Calculated properties

Task: estimate the self-consistent phonons (a learned potential corrected by r2SCAN+rVV10, on DFT's structure as the potential relaxed it when warm) result for ScSiTe3 (#162) (temperature: 300).
Answer: lowest static phonon frequency in the supercell at 300 K (SCPH, r2SCAN-corrected potential) 6 cm⁻¹, static frequency of the softest cell-doubling mode at 300 K (SCPH, r2SCAN-corrected potential) 6 cm⁻¹, static frequency of the lowest Γ-point optical phonon at 300 K from SCPH with an r2SCAN-corrected potential 58 cm⁻¹, lattice anharmonicity σ at 300 K calculated by SCPH with an r2SCAN+rVV10-corrected machine-learning force field 0.19, vibrational free energy F_vib at T = 300 K (SCPH, r²SCAN-corrected ML potential) -33.3 meV/atom and vibrational entropy at 300 K from SCPH with an r2SCAN-corrected machine-learning potential 188.0 J/(mol K)

Q: What does self-consistent phonons (a learned potential corrected by r2SCAN+rVV10, on DFT's structure as the potential relaxed it when warm) give for AuRb2Sb (#63) (temperature: 300)?
A: The lowest static phonon frequency in the supercell at 300 K (SCPH, r2SCAN-corrected potential) is 12 cm⁻¹, the static frequency of the softest cell-doubling mode at 300 K (SCPH, r2SCAN-corrected potential) is 21 cm⁻¹, the static frequency of the lowest Γ-point optical phonon at 300 K from SCPH with an r2SCAN-corrected potential is 32 cm⁻¹, the lattice anharmonicity σ at 300 K calculated by SCPH with an r2SCAN+rVV10-corrected machine-learning force field is 0.28, the vibrational free energy F_vib at T = 300 K (SCPH, r²SCAN-corrected ML potential) is -90.4 meV/atom and the vibrational entropy at 300 K from SCPH with an r2SCAN-corrected machine-learning potential is 216.4 J/(mol K).

Q: What does self-consistent phonons (a learned potential corrected by r2SCAN, on DFT's structure as the potential relaxed it when warm) give for PbBrCl (P21/m) (temperature: 300)?
A: The lowest static phonon frequency in the supercell at 300 K (SCPH, r2SCAN-corrected potential) is 17 cm⁻¹, the static frequency of the softest cell-doubling mode at 300 K (SCPH, r2SCAN-corrected potential) is 20 cm⁻¹, the static frequency of the lowest Γ-point optical phonon at 300 K from SCPH with an r2SCAN-corrected potential is 34 cm⁻¹, the SCPH anharmonicity score at 300 K for the structure relaxed by an r2SCAN-corrected machine-learned interatomic potential is 0.4, the vibrational free energy F_vib at T = 300 K (SCPH, r²SCAN-corrected ML potential) is -72.4 meV/atom and the vibrational entropy at 300 K from SCPH with an r2SCAN-corrected machine-learning potential is 145.8 J/(mol K).